DFT results

Formula & Symmetry & Theory & Result \\
\hline
Ca2NpHfN4 & P2/m & DFT (r2SCAN) & E$_{hull}$ 24 meV per atom; cohesive energy of the solid 5.90 eV/atom; total density of states (TDOS) at E$_F$ 0.07 per eV per atom; band-structure Sommerfeld coefficient γ$_{band}$ 1.36 mJ/(mol K²); ρ$_{calc}$ 8.12 g/cm³; heat of formation with spin-orbit effects included -1.653 eV/atom \\
Cu3Au4Zn & I4/mmm & DFT (r2SCAN) & E$_{hull}$ 1 meV per atom; cohesive energy of the solid 3.46 eV/atom; total density of states (TDOS) at E$_F$ 0.28 per eV per atom; band-structure Sommerfeld coefficient γ$_{band}$ 5.36 mJ/(mol K²); ρ$_{calc}$ 14.66 g/cm³; heat of formation with spin-orbit effects included -0.115 eV/atom \\
Hf4Fe2In5 & P2/m & DFT (r2SCAN) & E$_{hull}$ 7 meV per atom; cohesive energy of the solid 4.50 eV/atom; total density of states (TDOS) at E$_F$ 0.40 per eV per atom; band-structure Sommerfeld coefficient γ$_{band}$ 10.4 mJ/(mol K²); ρ$_{calc}$ 10.52 g/cm³; heat of formation with spin-orbit effects included -0.252 eV/atom \\
InPd$_2$Tm$_2$ & No. 127 & DFT (r2SCAN) & E$_{hull}$ 0.0 meV per atom; total density of states (TDOS) at E$_F$ 0.46 per eV per atom; band-structure Sommerfeld coefficient γ$_{band}$ 5.40 mJ/(mol K²); ρ$_{calc}$ 10.53 g/cm³ \\
Al$_9$Co$_3$Si & No. 194 & DFT (r2SCAN) & E$_{hull}$ 8 meV per atom; cohesive energy of the solid 4.27 eV/atom; total density of states (TDOS) at E$_F$ 0.24 per eV per atom; band-structure Sommerfeld coefficient γ$_{band}$ 7.3 mJ/(mol K²); ρ$_{calc}$ 4.25 g/cm³ \\
Sn$_{10}$Y$_{11}$ & No. 139 & DFT (r2SCAN) & E$_{hull}$ 5 meV per atom; cohesive energy of the solid 4.58 eV/atom; total density of states (TDOS) at E$_F$ 0.59 per eV per atom; band-structure Sommerfeld coefficient γ$_{band}$ 29.4 mJ/(mol K²); ρ$_{calc}$ 6.21 g/cm³; heat of formation with spin-orbit effects included -0.866 eV/atom \\
SnNi$_8$ & No. 139 & DFT (r2SCAN) & E$_{hull}$ 54 meV per atom; cohesive energy of the solid 4.50 eV/atom; total density of states (TDOS) at E$_F$ 1.03 per eV per atom; band-structure Sommerfeld coefficient γ$_{band}$ 21.87 mJ/(mol K²); ρ$_{calc}$ 9.47 g/cm³; heat of formation with spin-orbit effects included -0.005 eV/atom \\
In$_3$PtLa$_3$Ge$_2$ & No. 189 & DFT (r2SCAN) & E$_{hull}$ 0.0 meV per atom; cohesive energy of the solid 4.50 eV/atom; total density of states (TDOS) at E$_F$ 0.46 per eV per atom; band-structure Sommerfeld coefficient γ$_{band}$ 9.72 mJ/(mol K²); ρ$_{calc}$ 8.15 g/cm³; heat of formation with spin-orbit effects included -0.893 eV/atom \\
CrAg$_7$F$_{12}$ & No. 148 & r2SCAN+U & E$_{hull}$ 66 meV per atom; total density of states (TDOS) at E$_F$ 0.29 per eV per atom; band-structure Sommerfeld coefficient γ$_{band}$ 13.4 mJ/(mol K²); ρ$_{calc}$ 5.90 g/cm³ \\
Sc5Sb2Te2 & Cmce & DFT (r2SCAN) & E$_{hull}$ 90 meV per atom; cohesive energy of the solid 4.38 eV/atom; total density of states (TDOS) at E$_F$ 0.82 per eV per atom; band-structure Sommerfeld coefficient γ$_{band}$ 17.46 mJ/(mol K²); ρ$_{calc}$ 5.62 g/cm³; heat of formation with spin-orbit effects included -1.067 eV/atom \\
Mg4TiRh5 & P4/mmm & DFT (r2SCAN) & E$_{hull}$ 24 meV per atom; cohesive energy of the solid 4.50 eV/atom; total density of states (TDOS) at E$_F$ 0.40 per eV per atom; band-structure Sommerfeld coefficient γ$_{band}$ 9.4 mJ/(mol K²); ρ$_{calc}$ 7.44 g/cm³ \\
Sn$_3$Pt$_2$IrLa$_3$ & No. 189 & DFT (r2SCAN) & E$_{hull}$ 0.0 meV per atom; cohesive energy of the solid 5.56 eV/atom; total density of states (TDOS) at E$_F$ 0.30 per eV per atom; band-structure Sommerfeld coefficient γ$_{band}$ 6.48 mJ/(mol K²); ρ$_{calc}$ 10.58 g/cm³; heat of formation with spin-orbit effects included -1.095 eV/atom \\
In$_2$CoY & No. 63 & DFT (r2SCAN) & E$_{hull}$ 110 meV per atom; cohesive energy of the solid 3.74 eV/atom; total density of states (TDOS) at E$_F$ 0.62 per eV per atom; band-structure Sommerfeld coefficient γ$_{band}$ 5.84 mJ/(mol K²); ρ$_{calc}$ 7.41 g/cm³ \\
PuPa$_2$Ce$_3$P$_6$ & No. 12 & DFT (r2SCAN) & E$_{hull}$ 13 meV per atom; cohesive energy of the solid 5.64 eV/atom; total density of states (TDOS) at E$_F$ 0.86 per eV per atom; band-structure Sommerfeld coefficient γ$_{band}$ 24.4 mJ/(mol K²); ρ$_{calc}$ 7.53 g/cm³ \\
NiTi2Te4 & C2/m & DFT (r2SCAN) & E$_{hull}$ 92 meV per atom; cohesive energy of the solid 3.95 eV/atom; total density of states (TDOS) at E$_F$ 0.47 per eV per atom; band-structure Sommerfeld coefficient γ$_{band}$ 7.84 mJ/(mol K²); ρ$_{calc}$ 6.76 g/cm³; heat of formation with spin-orbit effects included -0.640 eV/atom \\
Zn$_2$Ca$_2$SrSi$_2$ & No. 166 & r2SCAN+rVV10 & E$_{hull}$ 61 meV per atom; cohesive energy of the solid 3.21 eV/atom; total density of states (TDOS) at E$_F$ 0.29 per eV per atom; band-structure Sommerfeld coefficient γ$_{band}$ 4.76 mJ/(mol K²); ρ$_{calc}$ 3.23 g/cm³ \\